DFT results

Crystal & Space group & Case & Theory & Result & measured \\
\hline
KRuBi2O6 & R3 & - & DFT-LDA & magnetic moment 0.06 μB per atom & - \\
RhPdZnIn & F-43m & - & DFT (r2SCAN) & interband ε2 (3 eV) 9.4; interband ε2 (5 eV) 10 & - \\
tetragonal Br$_{5}$KPb$_{2}$ (112) & No. 140 & terminated by a half-occupied layer of Br, with a half-occupied layer of K$_{2}$Pb$_{2}$, Br, a half-occupied layer of Br and Pb beneath, from the bulk band edges & r2SCAN+rVV10 & surface ionization energy 6.32 eV & - \\
C15H16O4S & P-1 & - & r2SCAN+rVV10 & formation energy -0.22 eV per atom & - \\
tetragonal Mn$_{2}$Si$_{2}$Sr & No. 139 & - & DFT (r2SCAN) & interband ε2 (3 eV) 13; interband ε2 (5 eV) 8.3 & - \\
rhombohedral Ga$_{2}$Mg$_{3}$Se$_{6}$ & No. 146 & free carriers (electrons) & HSE06 with spin–orbit coupling & Seebeck coefficient at 900 K (doping 1e+18 per cm³) -463 μV/K; Seebeck coefficient at 900 K (doping 1e+19 per cm³) -269 μV/K; Seebeck coefficient at 900 K (doping 1e+20 per cm³) -108 μV/K & - \\
trigonal S$_{3}$SrY$_{2}$ & No. 164 & initialized in form 2 of P-3m1 & r2SCAN-L & formation energy -2.24 eV per atom & - \\
HgInUCl6 & P-31c & - & r2SCAN+rVV10 & quadrupole coupling size (Cl) 7.98 MHz; highest NQR line (Cl) 4.38 MHz & - \\
interface between nickel monoaluminide (110) and Mg-ended magnesium diboride (0001) (aluminium diboride type) & - & - & r2SCAN+rVV10 & work of separation 2.58 J/m²; work of adhesion (at most twice the metal's surface energy) 2.58 J/m²; contact angle 73 degrees; spacing 2.39 Å & - \\
cubic GeTe & Fm-3m & - & the RPA on formation and cohesion (on r2SCAN's orbitals) & cohesive energy by the RPA 3.00 eV per atom & GeTe (R3m): cohesive energy 589 kJ/mol (heats of formation) \\
orthorhombic KNbO$_{6}$U & No. 62 & - & DFT (r2SCAN) & volume 14.6 Å³ per atom & - \\
monoclinic Ag$_{7}$O$_{40}$V$_{16}$ & No. 8 & - & r2SCAN+U & volume 12.2 Å³ per atom & - \\